NiCo2Se6 in C2/m by r²SCAN+rVV10 => calculated single-layer band gap 0.00 eV
Ba3Au2 in R-3m by r²SCAN+rVV10 => calculated single-layer band gap 0.00 eV
Ta2W2O11 in R-3m by HSE06 hybrid DFT => calculated single-layer band gap 4.47 eV
C2H6NaO3PSe in P21/c by HSE06 hybrid DFT => calculated single-layer band gap 4.86 eV
YPSe3S in P-1 by r²SCAN+rVV10 => calculated single-layer band gap 2.05 eV, calculated monolayer direct band gap 2.15 eV
Li2SeBr6 in P-31m by HSE06 hybrid DFT => calculated single-layer band gap 3.37 eV
CdI2 in R-3m by HSE06 hybrid DFT => calculated single-layer band gap 3.45 eV
AuSbS2 in P-1 by HSE06 hybrid DFT => calculated single-layer band gap 2.74 eV
C32H28Co3N6O10 in P-1 by HSE06 hybrid DFT => calculated single-layer band gap 2.91 eV
Ba2Rh3 in P-3m1 by r²SCAN+rVV10 => calculated single-layer band gap 0.00 eV
LaHBrF in R-3m by HSE06 hybrid DFT => calculated single-layer band gap 5.51 eV